Calculated properties

r2SCAN gives Al8Ge (I4/mmm) a density of 3.310 g/cm³, a mean distance to the nearest neighbour of 2.794 Å, a lattice constant a of 8.606 Å, a lattice constant c of 3.909 Å and a mean distance from the Ge site to its 12 nearest neighbours of 2.853 Å.